Computed values

| Compound | Space group | System | Theory | Remark | Result |
|---|---|---|---|---|---|
| TaV3C | Pnma | - | DFT-r2SCAN | - | permittivity at 633 nm (ε1) 1.9; permittivity at 633 nm (ε2) 26 |
| F<sub>6</sub>HgMgPb | P-31c, trigonal | - | DFT-r2SCAN | - | electrons per atom (filled shells, F 2p) 5.7; band centre from the valence band top (filled shells, F 2p) -2.79 eV |
| La3Ag2Sn4 | C2/m | - | DFT-r2SCAN | - | volume 27.6 Å³/atom |
| zinc-blende SiGe | F-43m | Ga on Si's site next to Ga on Si's site, an ordered alloy | DFT-r2SCAN | - | lowest energy found relative to the nearest pair (charge -2, 5.55 Å apart) -0.11 eV |
| C<sub>2</sub>H<sub>10</sub>Cl<sub>2</sub>N<sub>2</sub>O | P2<sub>1</sub>/c, monoclinic | - | r2SCAN with spin–orbit coupling | - | valence spin splitting 0.00 meV; valence spin splitting coefficient α 0.00 eV Å; conduction spin splitting 0.00 meV; conduction spin splitting coefficient α 0.00 eV Å |
| Au<sub>3</sub>Ba<sub>4</sub>Sn | Pmm2, orthorhombic | - | DFT-r2SCAN | metallic, and in good metals electrons carry most of the heat | bulk over shear modulus 2.69; longitudinal sound speed 2.55 km/s; transverse sound speed 1.27 km/s; mean sound speed 1.43 km/s; Debye temperature 130 K; minimum lattice thermal conductivity 0.26 W/(m K) |
| C<sub>7</sub>H<sub>8</sub>Cl<sub>3</sub>N<sub>4</sub>ORe | P-1, triclinic | - | r2SCAN+rVV10 | - | mean Bader basin volume (Re) 12.0 Å³; mean Bader basin volume (C) 10.2 Å³; mean Bader basin volume (O) 17.0 Å³; mean Bader basin volume (N) 10.2 Å³; mean Bader basin volume (H) 5.7 Å³; mean Bader basin volume (Cl) 30.9 Å³ |
| CuSSc<sub>3</sub> | Cmcm, orthorhombic | - | DFT-r2SCAN | - | bulk modulus 86 GPa |
| brownmillerite Co<sub>2</sub>O<sub>5</sub>Sr<sub>2</sub> | Ima2, orthorhombic | - | r2SCAN+U | - | mean Bader basin volume (Sr) 15.7 Å³; mean Bader basin volume (Co) 9.4 Å³; mean Bader basin volume (O) 13.6 Å³ |
| HoPt2Si2 | P4/nmm | neutral Si vacancy | DFT-r2SCAN | 4f moments left out | change of the net moment by a vacancy 0.00 μB |
| LiYbNb2O6F | I-4m2 | - | DFT-r2SCAN | - | magnetisation 0.028 T; spin polarisation at Fermi level -86 % |
| NNbO | P1, triclinic | - | DFT-r2SCAN | - | elastic constant (C11) 413 GPa; elastic constant (C12) 138 GPa; elastic constant (C13) 170 GPa; elastic constant (C22) 431 GPa; elastic constant (C23) 162 GPa; elastic constant (C33) 493 GPa |
| monoclinic Ga<sub>2</sub>O<sub>3</sub> | - | Ge-on-Ga substitution neighboring a Ge-on-Ga substitution | DFT-HSE06 | at or just beyond a band edge in HSE06 | transition level above valence band (+2/0) 4.25 eV; transition level below conduction band (+2/0) -0.07 eV |
| Ag<sub>2</sub>Cu<sub>4</sub>Ni<sub>3</sub>Sn<sub>3</sub> | P3m1, trigonal | - | DFT-PBEsol | - | density of states within about 0.4 eV of the Fermi level 0.403 states/eV per atom |
| KNO<sub>3</sub>-III | - | - | DFT-r2SCAN | - | isochoric specific heat at 298 K 0.830 J/(g K) |
| C12H8N2NaO8P | P-1 | - | r2SCAN+rVV10 | - | bulk modulus 21 GPa |
| GeMn<sub>2</sub>Te<sub>4</sub> olivine | - | (201) surface | DFT-r2SCAN | - | surface energy 0.36 J/m2 |
| CrFe<sub>3</sub>Pt<sub>12</sub> | P4/mmm, tetragonal | - | DFT-r2SCAN | - | energy of formation -0.31 eV/atom |
| F<sub>6</sub>KP | Fm-3m, cubic | - | DFT-HSE06 | - | computed least direct gap 9.52 eV; computed band gap with spin-orbit coupling 9.50 eV |
| K<sub>4</sub>Na<sub>2</sub>O<sub>6</sub>Te | P2<sub>1</sub>/c, monoclinic | - | DFT-r2SCAN | - | elastic constant (C44) 27.9 GPa; elastic constant (C55) 30.6 GPa; elastic constant (C66) 32.2 GPa; elastic constant (C15) 3.1 GPa; elastic constant (C25) -5.2 GPa; elastic constant (C35) 6.5 GPa |
| Cl<sub>3</sub>O<sub>2</sub>Re | Pnnm, orthorhombic | - | r2SCAN+rVV10 | - | quadrupole coupling size (O) 3.77 MHz; highest NQR line (O) 1.13 MHz |
| W<sub>x</sub>Mo<sub>1−x</sub>S<sub>2</sub> (x = 0.381) | P6<sub>3</sub>/mmc, hexagonal | randomly substituted solid solution | r2SCAN+rVV10 | - | mixing energy -1.6 meV/atom; interaction parameter -0.020 eV per shared site; density 5.92 g/cm³; volume above Vegard's law 0.0 % |
| Mg<sub>2</sub>Pd<sub>2</sub>RhZn<sub>5</sub> | P4/mbm, tetragonal | - | DFT-r2SCAN | - | interband ε2 (3 eV) 10; interband ε2 (5 eV) 6.1 |
| BaGeLi<sub>2</sub>Te<sub>4</sub> | I-42m, tetragonal | - | r2SCAN+rVV10 | - | field gradient Vzz (Te) 53.4 ×10²¹ V/m²; field gradient's asymmetry (Te) 0.01 |